Calculated properties

LuYO3 [P63/mmc] | r2SCAN meta-GGA | EFG tensor eigenvalue V$_{zz}$ for Lu: -21.8 ×10²¹ V/m² | η of the EFG at Lu: 0.00 | Lu quadrupolar coupling constant C$_Q$ (absolute value): 1839 MHz | highest zero-field quadrupole resonance frequency of the Lu nuclei: 394 MHz | EFG tensor eigenvalue V$_{zz}$ for Y: 13.6 ×10²¹ V/m² | η of the EFG at Y: 0.00
CrMgF$_4$ [C2/c] | r2SCAN+U | EFG tensor eigenvalue V$_{zz}$ for Mg: -1.01 ×10²¹ V/m² | η of the EFG at Mg: 0.39 | Mg quadrupolar coupling constant C$_Q$ (absolute value): 4.86 MHz | highest zero-field quadrupole resonance frequency of the Mg nuclei: 1.42 MHz | EFG tensor eigenvalue V$_{zz}$ for Cr: -1.92 ×10²¹ V/m² | η of the EFG at Cr: 0.83
Rh$_2$YLa$_2$ [P4/mbm] | r2SCAN meta-GGA | EFG tensor eigenvalue V$_{zz}$ for Rh: -3.45 ×10²¹ V/m² | η of the EFG at Rh: 0.58
Ga$_4$Ag$_5$ [Immm] | r2SCAN meta-GGA | EFG tensor eigenvalue V$_{zz}$ for Ga: -1.72 ×10²¹ V/m² | η of the EFG at Ga: 0.37 | Ga quadrupolar coupling constant C$_Q$ (absolute value): 7.10 MHz | highest zero-field quadrupole resonance frequency of the Ga nuclei: 3.63 MHz
CeLaGe$_4$ [I$\bar{4}$m2] | r2SCAN meta-GGA | EFG tensor eigenvalue V$_{zz}$ for La: 3.40 ×10²¹ V/m² | η of the EFG at La: 0.04 | La quadrupolar coupling constant C$_Q$ (absolute value): 16.9 MHz | highest zero-field quadrupole resonance frequency of the La nuclei: 3.62 MHz
ScTl$_2$RbBr$_6$ [R$\bar{3}$] | r2SCAN+rVV10 | EFG tensor eigenvalue V$_{zz}$ for Sc: 0.075 ×10²¹ V/m² | η of the EFG at Sc: 0.00 | Sc quadrupolar coupling constant C$_Q$ (absolute value): 0.399 MHz | highest zero-field quadrupole resonance frequency of the Sc nuclei: 0.085 MHz | EFG tensor eigenvalue V$_{zz}$ for Br: 9.70 ×10²¹ V/m² | η of the EFG at Br: 0.51
HfCu$_2$TeSe$_2$ [C2/m] | r2SCAN meta-GGA | EFG tensor eigenvalue V$_{zz}$ for Hf: -14.0 ×10²¹ V/m² | η of the EFG at Hf: 0.03 | Hf quadrupolar coupling constant C$_Q$ (absolute value): 1137 MHz | highest zero-field quadrupole resonance frequency of the Hf nuclei: 244 MHz | EFG tensor eigenvalue V$_{zz}$ for Te: 14.9 ×10²¹ V/m² | η of the EFG at Te: 0.54
CaYbH2Cl2 [P4mm] | r2SCAN meta-GGA | EFG tensor eigenvalue V$_{zz}$ for Ca: 0.74 ×10²¹ V/m² | η of the EFG at Ca: 0.00 | Ca quadrupolar coupling constant C$_Q$ (absolute value): 0.733 MHz | highest zero-field quadrupole resonance frequency of the Ca nuclei: 0.157 MHz | EFG tensor eigenvalue V$_{zz}$ for H: -0.054 ×10²¹ V/m² | η of the EFG at H: 0.16
YS2Cl2 [P-1] | r2SCAN+rVV10 | EFG tensor eigenvalue V$_{zz}$ for Y: 3.01 ×10²¹ V/m² | η of the EFG at Y: 0.84
zirconium phosphite (Zr(HPO$_3$)$_2$) [P$\bar{3}$m1] | r2SCAN+rVV10 | EFG tensor eigenvalue V$_{zz}$ for Zr: 3.39 ×10²¹ V/m² | η of the EFG at Zr: 0.00 | Zr quadrupolar coupling constant C$_Q$ (absolute value): 14.4 MHz | highest zero-field quadrupole resonance frequency of the Zr nuclei: 4.33 MHz | EFG tensor eigenvalue V$_{zz}$ for H: 1.73 ×10²¹ V/m² | η of the EFG at H: 0.00
CaIr5Zn7 [Imm2] | r2SCAN meta-GGA | EFG tensor eigenvalue V$_{zz}$ for Ca: 1.30 ×10²¹ V/m² | η of the EFG at Ca: 0.25 | Ca quadrupolar coupling constant C$_Q$ (absolute value): 1.28 MHz | highest zero-field quadrupole resonance frequency of the Ca nuclei: 0.273 MHz
Au$_2$Pd$_5$Mg [I4/mmm] | r2SCAN meta-GGA | EFG tensor eigenvalue V$_{zz}$ for Mg: -0.08 ×10²¹ V/m² | η of the EFG at Mg: 0.00 | Mg quadrupolar coupling constant C$_Q$ (absolute value): 0.404 MHz | highest zero-field quadrupole resonance frequency of the Mg nuclei: 0.121 MHz
C$_{30}$H$_{22}$Br$_8$Cd$_2$N$_4$O$_{12}$ [P$\bar{1}$] | r2SCAN+rVV10 | EFG tensor eigenvalue V$_{zz}$ for Cd: -8.87 ×10²¹ V/m² | η of the EFG at Cd: 0.87
FeRbFr$_2$F$_6$ [Fm$\bar{3}$m] | r2SCAN+U | EFG tensor eigenvalue V$_{zz}$ for Fr: 0.00 ×10²¹ V/m² | EFG tensor eigenvalue V$_{zz}$ for Rb: 0.00 ×10²¹ V/m² | EFG tensor eigenvalue V$_{zz}$ for Fe: 0.00 ×10²¹ V/m² | EFG tensor eigenvalue V$_{zz}$ for F: 5.63 ×10²¹ V/m² | η of the EFG at F: 0.00
Pt$_2$IrRh [P4mm] | r2SCAN meta-GGA | EFG tensor eigenvalue V$_{zz}$ for Rh: -1.16 ×10²¹ V/m² | η of the EFG at Rh: 0.00
barium disilicate (BaSi$_2$O$_5$) [Pnma] | r2SCAN meta-GGA | EFG tensor eigenvalue V$_{zz}$ for Ba: 7.60 ×10²¹ V/m² | η of the EFG at Ba: 0.55 | Ba quadrupolar coupling constant C$_Q$ (absolute value): 43.3 MHz | highest zero-field quadrupole resonance frequency of the Ba nuclei: 22.7 MHz | EFG tensor eigenvalue V$_{zz}$ for Si: -3.84 ×10²¹ V/m² | η of the EFG at Si: 0.08
Zn$_3$Ag$_6$Sr$_2$ [R$\bar{3}$c] | r2SCAN meta-GGA | EFG tensor eigenvalue V$_{zz}$ for Sr: 1.92 ×10²¹ V/m² | η of the EFG at Sr: 0.00 | Sr quadrupolar coupling constant C$_Q$ (absolute value): 14.1 MHz | highest zero-field quadrupole resonance frequency of the Sr nuclei: 2.36 MHz | EFG tensor eigenvalue V$_{zz}$ for Ag: 8.30 ×10²¹ V/m² | η of the EFG at Ag: 0.78
Sn$_3$Rh$_2$Zr$_3$ [P$\bar{6}$2m] | r2SCAN meta-GGA | EFG tensor eigenvalue V$_{zz}$ for Zr: 7.72 ×10²¹ V/m² | η of the EFG at Zr: 0.25 | Zr quadrupolar coupling constant C$_Q$ (absolute value): 32.8 MHz | highest zero-field quadrupole resonance frequency of the Zr nuclei: 9.73 MHz | EFG tensor eigenvalue V$_{zz}$ for Rh: 4.93 ×10²¹ V/m² | η of the EFG at Rh: 0.00
CrTeS [P3m1] | r2SCAN+rVV10 | EFG tensor eigenvalue V$_{zz}$ for Cr: -0.78 ×10²¹ V/m² | η of the EFG at Cr: 0.00 | Cr quadrupolar coupling constant C$_Q$ (absolute value): 2.83 MHz | highest zero-field quadrupole resonance frequency of the Cr nuclei: 1.42 MHz | EFG tensor eigenvalue V$_{zz}$ for Te: -27.9 ×10²¹ V/m² | η of the EFG at Te: 0.00
Th$_6$CoCl$_{15}$ [Im$\bar{3}$m] | r2SCAN+rVV10 | EFG tensor eigenvalue V$_{zz}$ for Co: 0.00 ×10²¹ V/m² | EFG tensor eigenvalue V$_{zz}$ for Th: -17.4 ×10²¹ V/m² | η of the EFG at Th: 0.00 | Th quadrupolar coupling constant C$_Q$ (absolute value): 1305 MHz | highest zero-field quadrupole resonance frequency of the Th nuclei: 392 MHz
RbTlCo2Br6 [C2/c] | r2SCAN+U+rVV10 | EFG tensor eigenvalue V$_{zz}$ for Rb: 3.50 ×10²¹ V/m² | η of the EFG at Rb: 0.32 | Rb quadrupolar coupling constant C$_Q$ (absolute value): 11.3 MHz | highest zero-field quadrupole resonance frequency of the Rb nuclei: 5.75 MHz | EFG tensor eigenvalue V$_{zz}$ for Tl: -7.77 ×10²¹ V/m² | η of the EFG at Tl: 0.36
CoFr$_2$S$_2$ [Ibam] | r2SCAN+rVV10 | EFG tensor eigenvalue V$_{zz}$ for Fr: -13.2 ×10²¹ V/m² | η of the EFG at Fr: 0.05 | EFG tensor eigenvalue V$_{zz}$ for Co: -2.74 ×10²¹ V/m² | η of the EFG at Co: 0.35 | Co quadrupolar coupling constant C$_Q$ (absolute value): 27.8 MHz | highest zero-field quadrupole resonance frequency of the Co nuclei: 5.88 MHz
MoTe$_3$SeBr [P$\bar{1}$] | r2SCAN+rVV10 | EFG tensor eigenvalue V$_{zz}$ for Mo: 1.18 ×10²¹ V/m² | η of the EFG at Mo: 0.77 | Mo quadrupolar coupling constant C$_Q$ (absolute value): 0.626 MHz | highest zero-field quadrupole resonance frequency of the Mo nuclei: 0.172 MHz | EFG tensor eigenvalue V$_{zz}$ for Se: 11.7 ×10²¹ V/m² | η of the EFG at Se: 0.26
Pt$_3$Ba$_2$Ge$_5$ [Ibam] | r2SCAN meta-GGA | EFG tensor eigenvalue V$_{zz}$ for Ba: 2.71 ×10²¹ V/m² | η of the EFG at Ba: 0.46 | Ba quadrupolar coupling constant C$_Q$ (absolute value): 15.4 MHz | highest zero-field quadrupole resonance frequency of the Ba nuclei: 7.99 MHz